Crystal; Symmetry; Functional; Result
tetragonal Al6HgBa4O14; I-42m; r2SCAN; computed E_g (direct) 3.49 eV
monoclinic IrTeI; P21/m; r2SCAN+rVV10; "computed E_g (direct) 0.99 eV; computed E_gap with SO coupling 0.75 eV"
monoclinic Cr4Ga6Se15; Cm; HSE06; computed E_g (direct) 0.76 eV
monoclinic ZrCu2Se3; C2/m; HSE06; "computed E_g (direct) 1.28 eV; computed E_gap with SO coupling 0.94 eV"
monoclinic EuB2S4; P21/c; r2SCAN; computed E_g (direct) 1.02 eV
orthorhombic CrMnCuO4; Imma; r2SCAN; computed E_g (direct) 0.59 eV
triclinic Ca2B8O15; P-1; HSE06; computed E_g (direct) 3.38 eV
monoclinic NpTl3Sb2Te6; C2/m; HSE06; computed E_g (direct) 1.13 eV